With r²SCAN+rVV10, we obtain for Sc3HfC3 [Pm-3m] (remark: the magnetic order is undecided) a magnetic moment of 0.33 μB per formula unit. With r2SCAN meta-GGA, we obtain for La₂Th₆PaS₁₀ [C2/m] a magnetic moment of 0.00 μB per formula unit. With PBE+U, we obtain for CaV₂GeO₆ [Cc] (remark: another spin order may be lower) a magnetic moment of 4.0 μB per formula unit. With GGA-PBE, we obtain for CeOsSi [I4₁md] a magnetic moment of 0.00 μB per formula unit. Calculations on KAgSc₂S₄ [R3m] with r2SCAN meta-GGA yield a magnetic moment of 0.00 μB per formula unit. With r²SCAN+rVV10, we obtain for KMgBr₃ [Cmcm] a magnetic moment of 0.00 μB per formula unit. With r2SCAN meta-GGA, we obtain for Fe₃Ni₄ [I4/mmm] a magnetic moment of 11.44 μB per formula unit. With r2SCAN meta-GGA, we obtain for Tb₂Ir₂Cu [Immm] (remark: 4f moments left out) a magnetic moment of 0.00 μB per formula unit. Calculations on LiMn2Te3 [R3m] with r2SCAN meta-GGA (remark: the magnetic order is undecided) yield a magnetic moment of 4.00 μB per formula unit. With r²SCAN+U, we obtain for BaZnVF7 [P21/c] a magnetic moment of 2.0 μB per formula unit. Calculations on hafnon (hafnium silicate) with r²SCAN+rVV10 yield a magnetic moment of 0.00 μB per formula unit. With r²SCAN+rVV10, we obtain for Cu2BeSnTe4 [I-42m] a magnetic moment of 0.00 μB per formula unit. With r2SCAN meta-GGA, we obtain for ErFe₂Co₃ [P6/mmm] (remark: 4f moments left out) a magnetic moment of 9.69 μB per formula unit. With r²SCAN+rVV10, we obtain for KGe3AsP2 [Pnma] a magnetic moment of 0.00 μB per formula unit. Calculations on CeCo₄Al [Cmmm] with r2SCAN meta-GGA (remark: the magnetic order is undecided) yield a magnetic moment of 0.00 μB per formula unit. With r2SCAN meta-GGA, we obtain for L12 MnPd₃ (remark: other calculations of this phase find no net moment) a magnetic moment of 5.03 μB per formula unit.